1. hexagonal CsIBr2 (space group P63/mmc): HSE06 volume of the conventional unit cell (Z = 2) 500.9 Å³, volume per atom 62.61 Å³
2. rhombohedral CoPt3 (space group R-3m): EAM (force field) unit cell volume (hexagonal axes) 168.4 Å³, number of atoms in the cell 12
3. monoclinic Ge3SnC4 (space group Pm): GFN1-xTB (tight binding) conventional cell volume 109.2 Å³, number of formula units Z 1, volume per atom 13.65 Å³
4. rhombohedral LaMgFeH7 (space group R-3m): r2SCAN cell volume (hexagonal axes) 555.6 Å³, number of formula units Z 6
5. orthorhombic Rh4AgLi (space group Pmmm): WC unit-cell volume 83.61 Å³, number of atoms in the cell 6
6. orthorhombic LaMnSi3 (space group Fmm2): PBEsol (remark: doubtful: it relaxed to a cell whose proportions differ from the given one's by over 8%) unit-cell volume 340.7 Å³, number of atoms in the cell 20
7. rock-salt LiI: PBEsol conventional cell volume 205.6 Å³, number of formula units Z 4
8. orthorhombic Sr3AgHClF3 (space group Imm2): r2SCAN cell volume V (18 atoms) 364.3 Å³, volume per atom 20.24 Å³
9. Fr2KInCl6 (space group Fm-3m): r2SCAN+rVV10 unit cell volume (Z = 4) 1298 Å³, volume per atom 32.44 Å³
10. orthorhombic Sr5CaGeO8 (space group Immm): PBEsol unit cell volume 480.6 Å³, number of formula units Z 2
11. BaSrLaNbO6 (space group Cm): r2SCAN cell volume 313.4 Å³, number of formula units Z 2
12. rhombohedral KIrS2 (space group R-3m): HSE06 volume of the unit cell (hexagonal axes) 239.2 Å³, number of atoms in the cell 12, volume per atom 19.93 Å³